First-principles data

Cu$_{2}$WO$_{5}$ (C2/m)
functional: r²SCAN
cohesive energy including spin-orbit coupling: 5.17 eV/atom

KMnCrF$_{6}$ (P$\bar{3}$1c)
functional: r2SCAN+U shifted to the HSE06 gap
n(0): 1.44
ε$_{inf}$: 2.07
RI at 589 nm: 1.45
optical birefringence (λ → ∞): 0.025
birefringence value (Δn) at λ = 589 nm: 0.027
Abbe number V$_{d}$: 65

Rb$_{2}$Ag$_{2}$ThSe$_{4}$ (C2/m)
functional: r2SCAN+rVV10
V$_{zz}$ at the Rb nucleus: -1.79 ×10²¹ V/m²
asymmetry parameter of the electric field gradient at Rb: 0.02
abs(C$_{Q}$) for Rb: 5.78 MHz
highest ν$_{NQR}$(Rb): 2.89 MHz
V$_{zz}$ at the Ag nucleus: -1.35 ×10²¹ V/m²
asymmetry parameter of the electric field gradient at Ag: 0.78

CmSiS3 (P21/c)
functional: r²SCAN
total moment μ$_{tot}$: 7 μB per formula unit
J$_{s}$: 0.74 T

Mg$_{4}$In$_{2}$Bi (Cmcm)
functional: r²SCAN
ε″ (interband, 0.5 eV): 67
ε″ (interband, 0.75 eV): 58
ε″ (interband, 1 eV): 42
ε″ (interband, 1.25 eV): 42
ε″ (interband, 1.5 eV): 37
ε″ (interband, 2 eV): 28

Pb2Bi2Te5 (P-3m1), (10-11) surface, ending in half a plane of Te over Te and Te
functional: r2SCAN+rVV10
change in distance of the outermost Te atoms from the slab midplane on relaxation: -0.01 angstrom

Ca$_{2}$CoSbO$_{6}$ (P2$_{1}$/c)
functional: r2SCAN+U
u$_{rms}$(Sb) along a at 298 K: 0.054 angstrom
root mean square displacement (RMSD) of Sb along the crystallographic b axis at 298 K: 0.054 angstrom
√⟨u_c²⟩ of Sb at 298 K: 0.054 angstrom
u$_{rms}$(O) along a at 298 K: 0.079 angstrom
root mean square displacement (RMSD) of O along the crystallographic b axis at 298 K: 0.080 angstrom
√⟨u_c²⟩ of O at 298 K: 0.081 angstrom

melilite-type Ca$_{2}$ZnSi$_{2}$O$_{7}$
functional: r²SCAN
computed energy gap: 4.73 eV

Te$_{2}$SeO$_{7}$ (Pmn2$_{1}$)
functional: r²SCAN
remark: signs depend on the cell's orientation
SHG coefficient d$_{33}$: -3.75 pm/V
SHG coefficient d$_{31}$: -2.06 pm/V
SHG coefficient d$_{32}$: 0.10 pm/V

amorphous germanium-arsenic-antimony-tellurium (44 at.% Ge, 6 at.% As, 20 at.% Sb and 30 at.% Te)
functional: r2SCAN+rVV10
remark: a learned potential made the glass; this method failed its lab check; its conductivities tend to be low
vibrational thermal conductivity at 100 K in the Allen–Feldman model: 0.159 W m⁻¹ K⁻¹
vibrational thermal conductivity at 150 K in the Allen–Feldman model: 0.167 W m⁻¹ K⁻¹
vibrational thermal conductivity at 200 K in the Allen–Feldman model: 0.170 W m⁻¹ K⁻¹
vibrational thermal conductivity at 250 K in the Allen–Feldman model: 0.172 W m⁻¹ K⁻¹
vibrational thermal conductivity at 400 K in the Allen–Feldman model: 0.174 W m⁻¹ K⁻¹
vibrational thermal conductivity at 500 K in the Allen–Feldman model: 0.174 W m⁻¹ K⁻¹

CoAg2Zn5 (I4/mmm)
functional: r²SCAN
mean Co Bader volume: 13.3 Å³
mean Ag Bader volume: 17.3 Å³
mean Zn Bader volume: 13.1 Å³

Ca$_{2}$Pt$_{8}$Si (Amm2)
functional: r²SCAN
ε″ (interband, 3 eV): 13
ε″ (interband, 5 eV): 5.4

LaCoIn (C2/m)
functional: r²SCAN
per-atom electron population of the occupied In(5s) states: 1.1
centre of gravity of the occupied In 5s states with respect to the Fermi energy: -5.88 eV
per-atom electron population of the occupied In(5p) states: 2.2
centre of gravity of the occupied In 5p states with respect to the Fermi energy: -2.12 eV

LaNiAgAl$_{5}$ (Imm2)
functional: r²SCAN
C$_{11}$: 171 GPa
C$_{12}$: 67.6 GPa
C$_{13}$: 45.1 GPa
C$_{22}$: 173 GPa
C$_{23}$: 60.2 GPa
C$_{33}$: 174 GPa

YF$_{3}$ (P$\bar{3}$c1), calcium substituting for yttrium
functional: the study of a defect in DD-RSH-CAM (with r2SCAN's lattice and size correction)
E$_{C}$ − E$_{D}$ (DD-RSH-CAM): 10.86 eV
defect acceptor level above the VBM (DD-RSH-CAM): 3.29 eV
DD-RSH-CAM depth of the defect's deepest level from the nearer band edge: 3.29 eV

V2In (I4/mmm), -3% biaxial strain in the (001) plane
functional: HSE06
computed energy gap: 0.00 eV